r2SCAN predicts that Co2Cr [Cmcm] (-1% biaxial strain parallel to (001)) has a longest Cr–neighbour distance in the first coordination sphere of 2.437 Å and an out-of-plane strain normal to (001) of 0.586 %.